Calculated properties

r2SCAN gives Ti5VC3 (space group C2/m) a redness a* less yellowness b* of -1.2.